Crystal; Space group; Functional; g(EF) [per eV per atom]
Ca6Ag3Ge5; Cm; DFT (r2SCAN); 0.40
Cu5Si2S7; C2, No. 5; DFT (r2SCAN); 0.52
SrMg5In6; Cmmm; DFT (r2SCAN); 0.42
V6MnRu5; Immm; DFT (r2SCAN); 0.94
Hf2Co3Zn2; C2/m, No. 12; DFT (r2SCAN); 0.24
Sr2CuAu; P21/m; DFT (r2SCAN); 0.57
Mg8In3; C2/m, No. 12; DFT (r2SCAN); 0.37
CrRh; Cmmm, No. 65; DFT (r2SCAN); 0.80
MgNi4P2; P42/mnm, No. 136; DFT (r2SCAN); 0.45
WRuP; Pnma, No. 62; DFT (r2SCAN); 0.71
MgZr2Ir9; P4/mmm, No. 123; DFT (r2SCAN); 0.84
Sr3Pt4As4; Pmmm; DFT (r2SCAN); 0.41